First-principles data

Compound  Symmetry  System  Method  Result
Ta3AlC2  P63/mmc  +1.5% uniaxial strain along [1-100], other dimensions held  PET-OMAD-S (machine-learned potential)  lowest optical phonon at the zone centre (negative if imaginary) 47.06 cm⁻¹
Bi3Pr5  P63/mcm  -  r2SCAN+rVV10  field gradient Vzz (Bi) 15.0 ×10²¹ V/m²; field gradient's asymmetry (Bi) 0.66; quadrupole coupling size (Bi) 153 MHz; highest NQR line (Bi) 24.6 MHz
LaZnAl  Ima2  -  DFT (r2SCAN)  mean Bader charge (La) 1.26 e; mean Bader charge (Zn) -0.78 e; mean Bader charge (Al) -0.48 e
NbZnMg30O32  P4/mmm  -  DFT (r2SCAN)  electron mass (in the ab plane) 0.39 m_e; electron mass (along c) 0.35 m_e